## YInGa2N4 (P3m1)
mBEEF results
conventional cell volume (8 atoms): 112.9 Å³
volume per atom: 14.12 Å³

## rhombohedral Ni(OH)3 (nickelic hydroxide) (No. 146)
r2SCAN+U+rVV10 results
conventional cell volume (hexagonal axes): 287.7 Å³
number of atoms in the cell: 42

## LiSrRhF6 (P312)
r²SCAN results
conventional cell volume: 124.4 Å³
number of atoms in the cell: 9

## orthorhombic Au2BaSiSe4 (No. 23)
r²SCAN results
conventional cell volume (Z = 2): 445.5 Å³

## tetragonal Au2RuAg (No. 119)
r²SCAN results
conventional cell volume (Z = 2): 134.2 Å³

## hexagonal NbTaC2 (No. 174)
r²SCAN results
conventional cell volume: 146.3 Å³
number of formula units Z: 3

## hexagonal GaCaAsO (No. 186)
MS-PBEl results
conventional cell volume: 156.1 Å³
number of atoms in the cell: 8

## orthorhombic AuCuBaP4 (No. 43)
GGA-PBEsol results
conventional cell volume: 1176 Å³
number of formula units Z: 8

## Y2TeS (P63/mmc)
HSE results
conventional cell volume: 196.6 Å³
number of formula units Z: 2

## hexagonal GaPtHf (No. 190)
r²SCAN results
conventional cell volume: 309.6 Å³
number of atoms in the cell: 18

## tetragonal Ru2LaGe2 (No. 139)
GGA-PBEsol results
conventional cell volume: 183.2 Å³
number of formula units Z: 2

## Ti2SnO6 (C2/c)
r²SCAN results
conventional cell volume (Z = 4): 400.3 Å³
volume per atom: 11.12 Å³

## tetragonal CuHoP2 (No. 129)
r²SCAN results
conventional cell volume: 132.7 Å³
number of atoms in the cell: 8

## monoclinic Cd3N2 (cadmium nitride) (No. 12)
r2SCAN+D4 results
conventional cell volume (Z = 6): 448.7 Å³
volume per atom: 14.96 Å³

## TiPd2In (P4/mmm)
r²SCAN results
conventional cell volume: 66.79 Å³
number of atoms in the cell: 4
volume per atom: 16.70 Å³

## Fe3AuN (Pm-3m)
PET-OMat-S (machine-learned potential) results
conventional cell volume: 58.79 Å³
number of atoms in the cell: 5

## triclinic Nb2S3Cl4 (No. 1)
r2SCAN+rVV10 results
conventional cell volume (Z = 1): 210.8 Å³

## CsNaGe2 (P21/c)
r²SCAN results
conventional cell volume (32 atoms): 1035 Å³

## cubic Y2CaO4 (No. 227)
BEEF-vdW results
conventional cell volume (56 atoms): 908.9 Å³

## triclinic RbH3S2 (No. 2)
r2SCAN+rVV10 results
conventional cell volume: 225.6 Å³
number of formula units Z: 2

## orthorhombic MnI2 (manganous iodide) (No. 58)
HSE results
conventional cell volume: 205.6 Å³
number of atoms in the cell: 6
volume per atom: 34.26 Å³

## trigonal ZrHf3N2S2 (No. 156)
r²SCAN results
conventional cell volume (8 atoms): 116.2 Å³

## chalcopyrite cadmium tin diarsenide
revPBE results
conventional cell volume (Z = 4): 482.6 Å³
volume per atom: 30.16 Å³

## monoclinic Ag2AcLaAs4 (No. 8)
r2SCAN+rVV10 results
conventional cell volume: 373.4 Å³
number of atoms in the cell: 16

## rhombohedral MoVTi2B8 (No. 160)
r²SCAN results
conventional cell volume (hexagonal axes): 310.0 Å³
number of atoms in the cell: 36
volume per atom: 8.610 Å³

## orthorhombic AlIn3P3Sb (No. 25)
vdW-DF2 results
conventional cell volume: 233.8 Å³
number of formula units Z: 1

## trigonal Ni9PtMn2 (No. 164)
MACE-MPA-0 (machine-learned potential) results
conventional cell volume: 140.6 Å³
number of atoms in the cell: 12

## RbCdInI6 (P312)
GGA-PBEsol results
conventional cell volume (9 atoms): 401.1 Å³

## rhombohedral C3Si2 (No. 160)
MACE-MPA-0 (machine-learned potential) results
conventional cell volume (hexagonal axes, Z = 6): 293.9 Å³
volume per atom: 9.797 Å³

## hexagonal Bi2RuZr3Hf3 (No. 189)
DFT-LDA results
conventional cell volume (Z = 1): 190.7 Å³
volume per atom: 21.19 Å³

## Rb2SeCl4 (P4/mmm)
r2SCAN+rVV10 results
conventional cell volume (7 atoms): 224.6 Å³
volume per atom: 32.08 Å³

## trigonal CeTlNaCl6 (No. 163)
r2SCAN+rVV10 results
conventional cell volume: 558.4 Å³
number of formula units Z: 2
volume per atom: 31.02 Å³